Calculated properties

* K5AuAs2 [P6_3/mmc, #194]: DFT (r2SCAN) calculated bandgap energy 0.7 eV
* AcSn2IBr6 [P21/m]: hybrid DFT (HSE06) calculated bandgap energy 3.1 eV
* WSi2P4 [P63/mmc]: hybrid DFT (HSE06) calculated bandgap energy 1.1 eV
* AlSiCN [R3m]: DFT-LDA 1/α at 30.4 nm (TDDFT) 43.1 nm, 1/α at 58.4 nm (TDDFT) 12.4 nm, R(30.4 nm) from TDDFT 0.71 %, R(58.4 nm) from TDDFT 27.7 %